DFT results

Compound, Symmetry, Method, Net moment per formula unit [μB]
RuFeF6, No. 2, r2SCAN+rVV10, 0.00
MgCd3Te4, I-42m, r2SCAN+rVV10, 0.00